r²SCAN gives TlNpMoO6 in P-31c a mean electron effective mass of 3.60 electron masses.